Simulation summary

| crystal | space group | method | remark | result |
|---|---|---|---|---|
| MgMn5O6 | P21 | r2SCANh | - | magnetic moment 0.00 μB/formula unit |
| stannite Cu2FeSnS4 | - | r²SCAN | not the ground state | magnetic moment 4.0 μB per formula unit |
| 2H-PbI2 | P-3m1, no. 164 | r2SCAN+rVV10 | - | total magnetic moment 0.00 μB/formula unit |
| Al7C | P21/c | r²SCAN | - | total moment μ_tot 0.00 μB per formula unit |
| Rh3CoGa4 | P4/mmm | GGA-PBEsol | - | total magnetic moment 0.40 μB per formula unit |
| NbFe2Ni5 | I4/mmm, no. 139 | GGA-PBEsol | another spin order may be lower | magnetic moment 6.25 μB per formula unit |
| Ti3N | R-3c, no. 167 | r²SCAN | - | net moment per formula unit 0.00 μB |
| BaMnSn2 | I4/mmm | HSE03 | - | total moment μ_tot 0.22 μB per formula unit |
| Cu2ZnCl4 | I-42m | r2SCAN+rVV10 | - | total magnetic moment 0.00 μB per formula unit |
| SrAuZn3 | I4mm | r²SCAN | - | magnetic moment 0.00 μB/formula unit |
| LiAg2F4 | I-42m, no. 121 | r²SCAN | - | magnetic moment 0.00 μB/formula unit |
| Zr3TiN5 | C2/m, no. 12 | r²SCAN | - | total magnetic moment 0.00 μB per formula unit |